Sr2P3 (space group P21/c)
functional: r2SCAN+rVV10
shear modulus: 29.1 GPa
Young's modulus: 72.4 GPa
Poisson ratio: 0.24
density: 3.63 g/cm³
hydrostatic bulk modulus: 46.7 GPa
universal anisotropy index: 0.22

orthorhombic La2OS2 (space group Pnma)
functional: hybrid DFT (HSE06)
computed least direct gap: 3.08 eV
computed band gap with spin-orbit coupling: 3.07 eV

Cu2MoSe4 (space group I-42m)
functional: r2SCAN+D4
shear modulus: 19 GPa
Young's modulus: 46 GPa

NbCoIr2 (space group Amm2)
functional: DFT (r2SCAN)
mean Bader basin volume (Nb): 11.6 Å³
mean Bader basin volume (Co): 11.3 Å³
mean Bader basin volume (Ir): 16.8 Å³

orthorhombic intermetallic MnPt4Zn5 (space group Pmma)
functional: DFT (r2SCAN)
states at Fermi level with spin-orbit coupling: 0.34 per eV per atom
cohesive energy with spin-orbit coupling: 3.59 eV/atom

monoclinic chromium niobium nitride CrNbN2 (space group Cm)
functional: DFT (PBEsol)
density: 7.505 g/cm³
mean distance to the nearest neighbour: 2.087 Å
lattice constant a: 5.004 Å
lattice constant b: 2.953 Å
lattice constant c: 5.424 Å
β of the conventional cell: 107.3 °

CuAs2O4 (space group P42/mbc)
functional: SCAN
elastic constant C33: 168 GPa
elastic constant C44: 15.7 GPa
elastic constant C66: 26.2 GPa

monoclinic BaGe3Te4 (space group Pm)
functional: hybrid DFT (HSE06)
computed smallest direct gap: 0.886 eV

orthorhombic intermetallic HfCoGa2 (space group Cmcm)
functional: PET-OMat-S (machine-learned potential)
bulk modulus: 134 GPa

tetragonal Cs4Li4PoTe3 (space group I4mm)
functional: DFT (r2SCAN)
remark: without LO-TO splitting
top optical phonon: 303 cm-1

VN (space group I41md), (110) surface, 7.5 Å film
functional: r2SCAN+rVV10
surface energy: 3.67 J/m2

K2HgO2(101) [I4/mmm]/AlN(11-20) [P63mc] heterojunction
functional: r2SCAN+rVV10 with HSE06 band edges
valence offset (film less substrate): -1.09 eV
conduction offset (film less substrate): -3.45 eV